First-principles data

Task: estimate the PBE result for GeSb4Te4 (P-3m1).
Answer: ρ_calc 6.21 g cm⁻³, decomposition energy ΔEd (compound minus competing phases) 10 meV/atom, cohesive energy 2.77 eV/atom and density of states at the Fermi level 0.028 per eV per atom
When GeSb4Te4 (trigonal) is measured, the density is 6.507 g/cm³ (calculated from X-ray cell).

Q: What does r2SCAN+U+rVV10 give for MnTl4I6 (No. 229)?
A: The ρ_calc is 5.76 g cm⁻³ and the decomposition energy ΔEd (compound minus competing phases) is 89 meV/atom.